Calculated properties

RbRh3O6 (space group C2/m)
functional: PBEsol+DMFT
Sommerfeld parameter γ: 27.95 mJ/(mol K²)

cubic titanium(IV) sulfide (TiS2)
functional: PET-OMAD-S (machine-learned potential)
softest optical mode frequency at q = 0 (negative if unstable): 99.60 cm-1
orientation-averaged linear thermal expansion coefficient αL(300 K): 18.11 10⁻⁶/K
macroscopic Grüneisen parameter at 300 K: 1.329
Cp at 300 K: 68.64 J/(mol K)
standard entropy at 298.15 K: 79.68 J/(mol K)
expt.: TiS2 (A (low-temperature solid), P-3m1): heat capacity 67.91 J/(mol K) (298 K); TiS2 (C6 (CdI2 type), P-3m1): linear thermal expansion coefficient 19.4 10⁻⁶/K (along c, 298 K, near-stoichiometric, slightly Ti-rich); TiS2 (P-3m1): standard entropy 78.21 J/(mol K) (298.15 K)

SbO2F (space group Cc)
functional: r2SCAN
CV,m at 50 K: 9.2 J/(mol K)
CV,m at 100 K: 31.2 J/(mol K)
CV,m at 200 K: 61.2 J/(mol K)
CV,m at 298 K: 75.6 J/(mol K)
CV,m at 600 K: 91.6 J/(mol K)
CV,m at 1000 K: 96.8 J/(mol K)

Bi2MgZrO6 (space group R3)
functional: r2SCAN
phonon entropy Sph(50 K): 26 J/(mol K)
phonon entropy Sph(100 K): 72 J/(mol K)
phonon entropy Sph(200 K): 163 J/(mol K)
phonon entropy Sph(298 K): 237 J/(mol K)
phonon entropy Sph(600 K): 393 J/(mol K)
phonon entropy Sph(1000 K): 516 J/(mol K)